Computed values

formula & space group & functional & unit cell volume [Å³] & number of atoms in the cell \\
\hline
NbP2 & P6/mmm & PBE & 44.53 & 3 \\